Computed values

At the r²SCAN+U level, orthorhombic Ba3Cu26O16 [C222] shows a calculated E_g (direct) of 1.32 eV and a calculated E_g (with SOC) of 1.31 eV.